Compound	Symmetry	Method	Result
RbIF6	Fm-3m, #225	DFT (PBE)	unit cell volume (32 atoms) 923.2 Å³; volume per atom 28.85 Å³
ZrNb3FeN5	Imm2	DFT (PBEsol)	conventional cell volume 210.7 Å³; number of formula units Z 2; volume per atom 10.54 Å³